Compound & Space group & System & measured & Method & Remark & Result \\
\hline
monoclinic Bi$_4$In$_2$YBa$_2$ & C2/m & - & - & r2SCAN+rVV10 & - & DOS(E$_F$) 0.31 per eV per atom \\
CdGeTeO6 & P312 & - & - & BEEF-vdW & - & wavenumber of the lowest-lying optical phonon at the Brillouin zone centre (negative if imaginary) 116.9 cm⁻¹ \\
tetragonal SnAuCa$_2$ & P4/mmm & - & - & r2SCAN & - & calculated E$_{gap}$ with SO coupling 0.00 eV \\
GeSbTe & Pnna & - & - & rVV10 & doubtful: the gap is so narrow that the bands may be inverted & effective mass of electrons 0.16 m_e \\
hexagonal Al$_3$BC$_3$ & P6$_3$cm & vacant carbon site, crystallographic site 6c, frac. coords. [0.33, 0, 0.02] & - & HSE06 & further charges may be stable & charge-state transition level (2+/+) referenced to the VBM 1.31 eV; charge-state transition level (+/0) referenced to the VBM 1.73 eV; charge-state transition level (+/0) under the CBM 0.85 eV; charge-state transition level (0/-) referenced to the VBM 2.49 eV; charge-state transition level (0/-) under the CBM 0.08 eV \\
hexagonal SnCu$_2$Li & P6$_3$/mmc & - & - & r2SCAN & - & lightness (L*) 66; CIELAB a* 6; CIELAB b* -10; chroma C* 12 \\
(100) monoclinic Ir$_5$Mn surface & P2/m & terminated by a half-occupied layer of Mn over Ir & - & r2SCAN & - & specific surface energy 2.8 J/m2 \\
monoclinic Hg$_{12}$Sr$_3$TeS$_{14}$ & C2 & vacant sulfur site & - & the study of a defect in HSE06 (with r2SCAN+rVV10's lattice and size correction) & - & acceptor transition level of the defect above the valence band maximum (HSE06) 1.93 eV; HSE06 energy separation between the deepest anion vacancy level and the nearer band edge 0.23 eV \\
CdSiP$_2$ chalcopyrite & - & - & formation enthalpy = -108.8 kJ/mol, or -0.2819 eV/atom & MS2 & - & enthalpy of formation -0.2 eV atom⁻¹ \\
film of Ta$_5$Si$_3$ (110) on TeO$_2$ (110) & - & - & - & r2SCAN+rVV10 with HSE06 band edges & this method failed a lab check: a barrier's change between two metals on one substrate & n-type Schottky barrier height 2.12 eV; p-type Schottky barrier height 2.01 eV \\
hexagonal InAu$_2$La & P6$_3$/mmc & - & - & r2SCAN & - & absolute value of eQV_zz/h at the indium nucleus 217 MHz; maximum indium nuclear quadrupole resonance (NQR) frequency 36.2 MHz \\
orthorhombic Zn$_2$MgS$_3$ & Imm2 & - & - & r2SCAN & signs depend on the cell's orientation & SHG coefficient d$_{31}$ -6.16 pm/V; SHG coefficient d$_{32}$ 5.76 pm/V; SHG coefficient d$_{33}$ -0.47 pm/V \\
MgI$_2$/SnSe van der Waals heterostructure & - & - & - & r2SCAN+rVV10 & - & E$_b$ 13.1 meV/Å^2; interfacial distance 3.65 Å; interface dipole energy -0.164 eV \\
(010) orthorhombic VSe$_5$ surface & Cmcm & terminated by 2 Se over Se & - & r2SCAN+rVV10 & - & local moment on the vanadium atoms nearest the surface 1.23 Bohr magnetons \\
tetragonal Tl$_6$SeI$_4$ & P4/mnc & - & - & r2SCAN+rVV10 and r2SCAN & - & Fröhlich coupling constant α for electrons 1.47; electron polaron binding energy 20 meV; electron effective mass including polaronic renormalisation 0.31 m_e; Frohlich coupling strength for holes 1.76; h⁺ polaron binding energy 24 meV; polaron-renormalised hole mass 0.47 m_e \\
cubic Mn$_4$Ca$_3$Si$_4$ & I-43m & - & - & r2SCAN & - & ΔE$_{hull}$ 123 meV/atom; E$_{coh}$ per atom 3.83 eV atom⁻¹; mass per unit volume 3.44 g/cc \\
cubic AlMgY$_2$ & Fm-3m & - & - & r2SCAN & - & number of electrons in occupied 4d states per Y atom 2.3; E$_F$-referenced center of mass of the occupied Y 4d partial DOS -1.50 eV; number of electrons in occupied 3p states per Al atom 2.7; E$_F$-referenced center of mass of the occupied Al 3p partial DOS -1.80 eV \\
monoclinic ThC$_2$ & - & - & formation enthalpy = -122.2 kJ/mol (monoclinic, 298 K) & PBE & - & enthalpy of formation -0.3 eV atom⁻¹ \\
triclinic Mo$_5$Ag$_4$O$_{17}$ & P-1 & temperature: 100 & - & r2SCAN & - & r2SCAN BTE 4ph share of heat-carrying phonon scattering at T = 100 K 8.2 %; MFP below which phonons contribute 50% of κ$_{lat}$ at 100 K (r²SCAN, BTE) 14.8 nm \\
Bi$_3$Ta/amorphous Al$_2$O$_3$ & - & - & - & r2SCAN with HSE06 band edges & a learned potential made the glass; doubtful & p-type Schottky barrier height 3.87 eV \\
tetragonal In$_2$Cu$_2$PdNiHf$_2$ & P-4m2 & - & - & r2SCAN & - & Hf 5d PDOS at E$_F$ (states/eV/Hf atom) 0.70; Ni 3d PDOS at E$_F$ (states/eV/Ni atom) 0.41; Pd 4d PDOS at E$_F$ (states/eV/Pd atom) 0.15; Cu 3d PDOS at E$_F$ (states/eV/Cu atom) 0.12; In 5s PDOS at E$_F$ (states/eV/In atom) 0.013; In 5p PDOS at E$_F$ (states/eV/In atom) 0.22 \\
orthorhombic Pb$_3$SrS$_4$ & Cmmm & - & - & PBEsol & doubtful & harmonic average of the effective mass of holes over crystal directions 0.123 m_e \\
Cu$_{2}$ZrTeSeS & No. 12 & - & - & r2SCAN & - & average QTAIM atomic volume of Cu 14.1 Å³; average QTAIM atomic volume of Zr 13.9 Å³; average QTAIM atomic volume of Te 33.9 Å³; average QTAIM atomic volume of Se 27.1 Å³; average QTAIM atomic volume of S 26.3 Å³ \\
trigonal Sn$_2$CuPd$_2$ & P-3m1 & - & - & HSE06 & - & mean atomic volume 18 Å³/atom \\
tetragonal N$_2$H$_8$ReI$_6$ & P4/mnc & - & - & r2SCAN+rVV10 & - & Bader partial charge averaged over N sites -1.13 e; Bader partial charge averaged over H sites 0.48 e; Bader partial charge averaged over Re sites 1.02 e; Bader partial charge averaged over I sites -0.44 e \\
SrAl4O7 & Pmn21 & at 300 K & - & r2SCAN & - & size of cubic forces relative to harmonic forces in per cent for classical thermal motion 14; percentage of the inverse lifetime of heat-carrying phonons due to four-phonon collisions 12; coherence contribution to lattice thermal conductivity in percent 26 \\
orthorhombic MgB$_4$ & Pnma & - & - & r2SCAN+SOC & The undoped crystal's own electrons and holes change the coefficient by 10 μV/K or more up to 10¹⁸ per cm³ at 600 K and up to 10¹⁹ at 900 K, and the second set's often at heavier doping and lower temperature too. Those values hang on the gap, and on giving electrons and holes the same relaxation time. r2SCAN usually makes a gap too narrow. HSE06 gives these bands a gap of 0.67 eV & undoped Seebeck coefficient at 300 K 170 uV/K; undoped Seebeck coefficient at 600 K 64 uV/K; undoped Seebeck coefficient at 900 K 31 uV/K \\
triclinic Cd$_3$PbSe$_2$S$_2$ & P1 & P1 ordered phase, 68% dissimilar pairs & - & PBEsol & - & mean atomic volume 27 Å³/atom \\
cubic ZrRu$_2$Ge & Fm-3m & temperature: 300 & - & r2SCAN & - & c-axis lattice thermal conductivity at 300 K from the Boltzmann transport equation with r2SCAN 18.56 W/(m K); lattice thermal conductivity enhancement on isotopic purification at 300 K (r2SCAN) 24.8 % \\
rhombohedral Sc$_2$C & R-3m & - & - & r2SCAN & - & mass per unit volume 3.18 g/cc; E$_{coh}$ per atom 5.80 eV atom⁻¹; DOS at the Fermi level 0.544 per eV per atom \\
P-6m2 WN(10-10) on F-43m ScPtSb(100) & - & - & - & r2SCAN+rVV10 & this method failed a lab check: work of separation & work of separation per unit area 1.39 J/m2 \\
rhombohedral Ag$_3$Pt$_3$Te$_8$ & R-3m & substitutional iodine on the tellurium site (next to 1 Ag and 3 Pt), substitution level 1/16 & - & r2SCAN & - & cell parameter a 8.212 Å; length of lattice vector c 20.01 Å; average distance from the dopant site to its 4 nearest neighbors 3.050 Å; volume change per atom 0.806 % \\